Simulation summary

Calculations on Ba2SrLaS4 (space group No. 10) with r2SCAN+rVV10 yield a La NQCC (absolute value) of 13.4 MHz and a highest pure quadrupole resonance frequency of lanthanum of 2.86 MHz. With r2SCAN+U, we obtain for Ba$_{2}$LaMoO$_{6}$ (space group C2/m) a La NQCC (absolute value) of 34.5 MHz, a highest pure quadrupole resonance frequency of lanthanum of 6.90 MHz, a V$_{zz}$ at the Mo nucleus of 5.74 ×10²¹ V/m², a η$_{Q}$(Mo) of 0.15, a Mo NQCC (absolute value) of 3.05 MHz and a highest pure quadrupole resonance frequency of molybdenum of 0.912 MHz. Calculations on MnCuSb$_{2}$ (space group P$\bar{3}$m1) with DFT (r2SCAN) yield a Cu NQCC (absolute value) of 9.24 MHz, a highest pure quadrupole resonance frequency of copper of 4.62 MHz, a V$_{zz}$ at the Sb nucleus of 9.74 ×10²¹ V/m², a η$_{Q}$(Sb) of 0.00, a Sb NQCC (absolute value) of 128 MHz and a highest pure quadrupole resonance frequency of antimony of 38.4 MHz. Calculations on CaVSbO$_{6}$ (space group P$\bar{3}$1c) with DFT (r2SCAN) yield a V NQCC (absolute value) of 0.938 MHz, a highest pure quadrupole resonance frequency of vanadium of 0.201 MHz, a V$_{zz}$ at the Sb nucleus of 2.66 ×10²¹ V/m², a η$_{Q}$(Sb) of 0.00, a Sb NQCC (absolute value) of 34.9 MHz and a highest pure quadrupole resonance frequency of antimony of 10.5 MHz. Calculations on MgHf$_{2}$Zr$_{2}$ (space group C2/c) with DFT (r2SCAN) yield a Hf NQCC (absolute value) of 808 MHz, a highest pure quadrupole resonance frequency of hafnium of 155 MHz, a V$_{zz}$ at the Zr nucleus of 3.32 ×10²¹ V/m², a η$_{Q}$(Zr) of 0.94, a Zr NQCC (absolute value) of 14.1 MHz and a highest pure quadrupole resonance frequency of zirconium of 3.78 MHz. Calculations on Ba$_{4}$Au$_{3}$Bi (space group I4/mmm) with DFT (r2SCAN) yield a Bi NQCC (absolute value) of 28.4 MHz and a highest pure quadrupole resonance frequency of bismuth of 4.74 MHz. Calculations on Hf$_{2}$MoAg (space group P4/mmm) with DFT (r2SCAN) yield a Mo NQCC (absolute value) of 6.13 MHz, a highest pure quadrupole resonance frequency of molybdenum of 1.84 MHz, a V$_{zz}$ at the Ag nucleus of -7.91 ×10²¹ V/m² and a η$_{Q}$(Ag) of 0.00. With DFT (r2SCAN), we obtain for Hf$_{2}$Zr$_{2}$Pd (space group C2/m) a Zr NQCC (absolute value) of 16.8 MHz, a highest pure quadrupole resonance frequency of zirconium of 4.62 MHz, a V$_{zz}$ at the Pd nucleus of 4.91 ×10²¹ V/m², a η$_{Q}$(Pd) of 0.23, a Pd NQCC (absolute value) of 78.4 MHz and a highest pure quadrupole resonance frequency of palladium of 23.3 MHz. Calculations on C7H14ClNO6 (space group P-1) with r2SCAN+rVV10 yield a Cl NQCC (absolute value) of 6.30 MHz and a highest pure quadrupole resonance frequency of chlorine of 3.29 MHz. Calculations on Ba$_{2}$Pd$_{3}$InSn$_{4}$ (space group P$\bar{4}$m2) with DFT (r2SCAN) yield an In NQCC (absolute value) of 126 MHz and a highest pure quadrupole resonance frequency of indium of 21.1 MHz. With DFT (r2SCAN), we obtain for RbCuHfSe$_{2}$S (space group Cmcm) a Cu NQCC (absolute value) of 10.5 MHz, a highest pure quadrupole resonance frequency of copper of 5.52 MHz, a V$_{zz}$ at the Hf nucleus of 4.03 ×10²¹ V/m², a η$_{Q}$(Hf) of 0.95, a Hf NQCC (absolute value) of 328 MHz and a highest pure quadrupole resonance frequency of hafnium of 63.6 MHz. With DFT (r2SCAN), we obtain for Y3Ag3Ge2Si (space group P-62m) a Ge NQCC (absolute value) of 36.9 MHz, a highest pure quadrupole resonance frequency of germanium of 6.15 MHz, a V$_{zz}$ at the Si nucleus of 1.87 ×10²¹ V/m² and a η$_{Q}$(Si) of 0.00. With DFT (r2SCAN), we obtain for Ce$_{8}$CoGa$_{3}$ (space group P6$_{3}$mc) a Ga NQCC (absolute value) of 5.31 MHz and a highest pure quadrupole resonance frequency of gallium of 2.66 MHz. Calculations on Sr2YbMoO6 (space group P21/c) with r2SCAN+U yield a Mo NQCC (absolute value) of 4.37 MHz and a highest pure quadrupole resonance frequency of molybdenum of 1.28 MHz. Calculations on MnGa$_{2}$WO$_{8}$ (space group Cmmm) with r2SCAN+U yield a Ga NQCC (absolute value) of 33.7 MHz, a highest pure quadrupole resonance frequency of gallium of 17.0 MHz, a V$_{zz}$ at the W nucleus of 21.3 ×10²¹ V/m² and a η$_{Q}$(W) of 0.12. Calculations on BaDy$_{2}$MnO$_{5}$ (space group Pnma) with r2SCAN+U yield a Mn NQCC (absolute value) of 43.2 MHz and a highest pure quadrupole resonance frequency of manganese of 12.9 MHz. With DFT (r2SCAN), we obtain for CsRb$_{2}$LaF$_{6}$ (space group C2/m) a Rb NQCC (absolute value) of 12.4 MHz, a highest pure quadrupole resonance frequency of rubidium of 7.12 MHz, a V$_{zz}$ at the La nucleus of -4.57 ×10²¹ V/m², a η$_{Q}$(La) of 0.79, a La NQCC (absolute value) of 22.8 MHz and a highest pure quadrupole resonance frequency of lanthanum of 4.56 MHz. Calculations on Ti2CrSi6 (space group C222) with DFT (r2SCAN) yield a Cr NQCC (absolute value) of 7.48 MHz and a highest pure quadrupole resonance frequency of chromium of 3.74 MHz. With DFT (r2SCAN), we obtain for Mn$_{3}$Co$_{8}$Si$_{5}$ (space group Pm$\bar{3}$m) a Co NQCC (absolute value) of 16.7 MHz and a highest pure quadrupole resonance frequency of cobalt of 3.57 MHz. With r2SCAN+rVV10, we obtain for GdSbO2Br2 (space group P4mm) a Sb NQCC (absolute value) of 129 MHz, a highest pure quadrupole resonance frequency of antimony of 38.7 MHz, a V$_{zz}$ at the O nucleus of 5.30 ×10²¹ V/m², a η$_{Q}$(O) of 0.89, an O NQCC (absolute value) of 3.28 MHz and a highest pure quadrupole resonance frequency of oxygen of 0.883 MHz. With r2SCAN+U, we obtain for lindgrenite (Cu$_{3}$Mo$_{2}$O$_{8}$(OH)$_{2}$) a H NQCC (absolute value) of 0.256 MHz and a highest pure quadrupole resonance frequency of hydrogen of 0.193 MHz. With DFT (r2SCAN), we obtain for Ta$_{2}$W$_{3}$Mo$_{2}$ (space group C2/m) a Mo NQCC (absolute value) of 0.781 MHz and a highest pure quadrupole resonance frequency of molybdenum of 0.234 MHz. With DFT (r2SCAN), we obtain for Sc$_{4}$Pd$_{7}$Ga$_{6}$ (space group Im$\bar{3}$m) a Ga NQCC (absolute value) of 2.08 MHz and a highest pure quadrupole resonance frequency of gallium of 1.04 MHz. Calculations on LiInCl2 (space group Ima2) with r2SCAN+rVV10 yield an In NQCC (absolute value) of 137 MHz and a highest pure quadrupole resonance frequency of indium of 22.2 MHz. Calculations on Ca2LaTaN4 (space group Pmn21) with DFT (r2SCAN) yield a La NQCC (absolute value) of 29.7 MHz, a highest pure quadrupole resonance frequency of lanthanum of 6.30 MHz, a V$_{zz}$ at the Ta nucleus of 24.0 ×10²¹ V/m², a η$_{Q}$(Ta) of 0.28, a Ta NQCC (absolute value) of 1839 MHz and a highest pure quadrupole resonance frequency of tantalum of 391 MHz. With r2SCAN+rVV10, we obtain for RbSrHgCl$_{5}$ (space group C2/c) a Sr NQCC (absolute value) of 45.8 MHz and a highest pure quadrupole resonance frequency of strontium of 7.64 MHz. With DFT (r2SCAN), we obtain for Ag3ReBr2F6 (space group C2/m) a Br NQCC (absolute value) of 120 MHz and a highest pure quadrupole resonance frequency of bromine of 63.9 MHz. Calculations on CoNiPd$_{2}$ (space group P$\bar{1}$) with DFT (r2SCAN) yield a Ni NQCC (absolute value) of 5.80 MHz and a highest pure quadrupole resonance frequency of nickel of 2.92 MHz. With DFT (r2SCAN), we obtain for Ti$_{2}$NbBi (space group P4/mmm) a Nb NQCC (absolute value) of 89.9 MHz, a highest pure quadrupole resonance frequency of niobium of 15.0 MHz, a V$_{zz}$ at the Bi nucleus of -13.7 ×10²¹ V/m², a η$_{Q}$(Bi) of 0.00, a Bi NQCC (absolute value) of 140 MHz and a highest pure quadrupole resonance frequency of bismuth of 23.4 MHz. With r2SCAN+U, we obtain for Ba2CuTeO6 (space group No. 139) a Cu NQCC (absolute value) of 105 MHz, a highest pure quadrupole resonance frequency of copper of 52.5 MHz, a V$_{zz}$ at the Te nucleus of -12.0 ×10²¹ V/m² and a η$_{Q}$(Te) of 0.00. Calculations on Ce$_{3}$Ni$_{2}$B$_{2}$N$_{3}$ (space group I4/mmm) with DFT (r2SCAN) yield a B NQCC (absolute value) of 1.19 MHz and a highest pure quadrupole resonance frequency of boron of 0.596 MHz. With DFT (r2SCAN), we obtain for KBe4P3 (space group P4/mmm) a Be NQCC (absolute value) of 0.584 MHz and a highest pure quadrupole resonance frequency of beryllium of 0.307 MHz.